First-principles data

formula, symmetry, case, functional, remark, association energy for (Be_Ga–v_Ga)¹⁺ from Be_Ga⁰ + v_Ga¹⁺ (positive means attraction) [eV]
wurtzite GaN, P63mc, Be on Ga's site next to a vacancy of Ga, DFT (r2SCAN), Be_Ga–v_Ga(+1) can rearrange into a lower defect; the host may rearrange around Be_Ga–v_Ga(+1); Be_Ga–v_Ga can rearrange into a lower defect, 0.40